Simulation summary

Within r2SCAN meta-GGA, CuBaNaF6 (space group P312) is found to have a total magnetic moment per atom of 0.0 μ_B/atom.